{"compound": "tetragonal PuCe2O4Se", "space_group": "P4/mmm", "method": "r2SCAN+U", "separation of the two highest valence bands in the VBM spin channel [eV]": 0.08}